First-principles data

MnPd4H (C222); r²SCAN+DMFT at 600 K with a fixed double counting; minimum of the magnetic-ion character at the VBM and at the CBM (DMFT, 0 if gapless or if the gap is set by a wide band) 0.00 %; mean persistent Mn moment (DMFT) 4.15 μB